La1 Nb1 O6 Pb2 in Pmm2, orthorhombic was studied in DFT (PBEsol), where its conventional cell volume equals 171.5 Å³ and its number of atoms in the cell equals 10.

Within r2SCAN+rVV10, Fr2NaGaP2 in Ibam is found to have a volume of the conventional unit cell of 716.6 Å³ and a number of formula units Z of 4.

O1 Sr1 Ti1 in Pmma, orthorhombic was studied in DFT (r2SCAN), where its unit cell volume (78 atoms) equals 1353 Å³.

C4 Si3 Ti1 in Pmm2, orthorhombic was studied in AM05, where its volume of the unit cell equals 88.83 Å³ and its number of atoms in the cell equals 8.

Within PET-MAD-S 1.6 (machine-learned potential), Cd3 Hf4 Mg1 Pt6 in Pm, monoclinic is found to have a volume of the conventional unit cell of 266.6 Å³ and a number of atoms in the cell of 14.

Within DFT (PBEsol), Al1 B1 P2 in R3m, rhombohedral is found to have a unit-cell volume (hexagonal axes) of 189.9 Å³ and a number of atoms in the cell of 12.

Within AM05, Br1 Cu1 Se3 in Pmna, orthorhombic is found to have a unit cell volume (20 atoms) of 529.2 Å³.

Within r2SCAN+U, rubidium iron pyrophosphate in P2₁/c, monoclinic is found to have a unit cell volume (Z = 4) of 603.7 Å³.

Within DFT (r2SCAN), Na4 O4 Pt1 in C2/m, monoclinic is found to have a volume of the unit cell of 239.4 Å³, a number of formula units Z of 2 and a volume per atom of 13.30 Å³.

Hf1 Mg2 O4 in C2/m, monoclinic was studied in DFT (r2SCAN), where its cell volume equals 178.5 Å³ and its number of formula units Z equals 2.

Within DFT (PBEsol), Co2Al3 in I4/mmm is found to have a conventional cell volume (Z = 2) of 121.0 Å³.

Sr2NF in Fd-3m was studied in SOGGA11, where its cell volume equals 1350 Å³, its number of atoms in the cell equals 64 and its volume per atom equals 21.10 Å³.